Within r²SCAN, tetragonal CuAu₅Si (space group No. 123) is found to have a density of states at the Fermi energy of 0.29 per eV per atom. Within r²SCAN, tetragonal Sr₂MgPt₃Ge₄ (space group No. 115) is found to have a density of states at the Fermi energy of 0.44 per eV per atom. Within r²SCAN, monoclinic YCoGa (space group No. 12) is found to have a density of states at the Fermi energy of 0.59 per eV per atom. Within r²SCAN, orthorhombic V₄WRu₃ (space group No. 47) is found to have a density of states at the Fermi energy of 0.92 per eV per atom.